Computed values

compound  space group  functional  result
BaNi<sub>10</sub>P<sub>6</sub>  Pnma  DFT (r2SCAN)  unit cell volume 896.9 Å³; number of atoms in the cell 68
carborundum  R-3m  DFT-PBEsol  unit cell volume (hexagonal axes, Z = 6) 131.1 Å³
Pb4SnSTe4  R-3m  PET-OMat-S (machine-learned potential)  conventional cell volume (hexagonal axes) 994.2 Å³; number of atoms in the cell 30; volume per atom 33.14 Å³
Nb<sub>2</sub>FeZn<sub>3</sub>  R-3m  MACE-MPA-0 (machine-learned potential)  volume of the conventional unit cell (hexagonal axes, Z = 3) 265.9 Å³
CoFeGe4  Cmmm  DFT (r2SCAN)  unit-cell volume 199.1 Å³; number of atoms in the cell 12; volume per atom 16.59 Å³
Ga<sub>4</sub>As<sub>3</sub>Sb  P-43m  GFN1-xTB (tight binding)  volume of the unit cell 202.8 Å³; number of formula units Z 1
RbBi<sub>2</sub>F<sub>7</sub>  Pmmn  DFT-PBEsol  volume of the conventional unit cell 361.6 Å³; number of formula units Z 2
Ti<sub>4</sub>AuAsO<sub>2</sub>  P-6m2  DFT-PBEsol  conventional cell volume (8 atoms) 103.6 Å³
Mg2CdZnTe4  Cm  DFT (r2SCAN)  unit-cell volume 524.5 Å³; number of atoms in the cell 16
HfIrAl  P-62m  DFT (r2SCAN)  cell volume V 153.1 Å³; number of formula units Z 3
Pb2CdSnS4  R-3m  BEEF-vdW  unit cell volume (hexagonal axes) 613.1 Å³; number of atoms in the cell 24; volume per atom 25.55 Å³
indium metal  Fm-3m  CHGNet 0.3.0 (machine-learned potential)  volume of the conventional unit cell 111.0 Å³; number of atoms in the cell 4; volume per atom 27.75 Å³
HfMoTi2O8  P422  MACE-MPA-0 (machine-learned potential)  unit cell volume (Z = 1) 127.3 Å³; volume per atom 10.61 Å³
Ag2CdSnSe2Te2  Fmm2  PET-OMAD-S (machine-learned potential)  cell volume V 958.7 Å³; number of atoms in the cell 32; volume per atom 29.96 Å³
NpFe<sub>2</sub>Si<sub>2</sub>  I4/mmm  DFT (r2SCAN)  unit cell volume 157.1 Å³; number of atoms in the cell 10
PdNi<sub>3</sub>Sn<sub>2</sub>Si<sub>2</sub>  Pm  WC  volume of the unit cell 122.4 Å³; number of formula units Z 1
BaSrZn4O6  C2/m  DFT (LDA)  cell volume V (24 atoms) 293.6 Å³; volume per atom 12.23 Å³
Li<sub>2</sub>Pd<sub>3</sub>Be<sub>2</sub>  I4/mmm  DFT (r2SCAN)  volume of the unit cell (14 atoms) 177.1 Å³
Mo<sub>2</sub>Cr<sub>3</sub>Fe  R-3m  DFT (r2SCAN)  volume of the unit cell (hexagonal axes) 226.6 Å³; number of atoms in the cell 18
full-Heusler YPd<sub>2</sub>Sb  -  DFT (r2SCAN)  unit cell volume 310.5 Å³; number of formula units Z 4; volume per atom 19.41 Å³
Sn<sub>2</sub>TaZrO<sub>6</sub>  R3m  OFR2  volume of the unit cell (hexagonal axes) 418.3 Å³; number of atoms in the cell 30
AgCrHfSe<sub>4</sub>  Imma  DFT (r2SCAN)  cell volume V (28 atoms) 660.2 Å³
YZn2MoO6  I41/acd  DFT (r2SCAN)  conventional cell volume (160 atoms) 1938 Å³
YTiGe  P4/nmm  MACE-MPA-0 (machine-learned potential)  volume of the conventional unit cell (6 atoms) 125.4 Å³
W4SeTe7  Cm  rev-vdW-DF2  unit cell volume 621.4 Å³; number of formula units Z 2
Cd2SnZnO4  Pmm2  MACE-MPA-0 (machine-learned potential)  cell volume (8 atoms) 132.5 Å³
cubic sodium tantalum oxide  Pm-3m  DFT (LDA)  unit cell volume (5 atoms) 60.19 Å³
GaAl<sub>2</sub>N<sub>3</sub>  P4/nmm  DFT (r2SCAN)  cell volume V 103.6 Å³; number of atoms in the cell 12
Ru<sub>4</sub>Co<sub>5</sub>  I4/mmm  DFT-PBEsol  cell volume V 207.7 Å³; number of atoms in the cell 18
YCuSn  P4/nmm  r2SCAN-L  cell volume 132.6 Å³; number of atoms in the cell 6
C<sub>7</sub>H<sub>10</sub>O<sub>5</sub>  P2<sub>1</sub>  r2SCAN+rVV10  unit cell volume 349.8 Å³; number of atoms in the cell 44
Mo<sub>2</sub>Si<sub>3</sub>C<sub>5</sub>  R3m  hybrid DFT (HSE06)  cell volume V (hexagonal axes) 336.9 Å³; number of formula units Z 3; volume per atom 11.23 Å³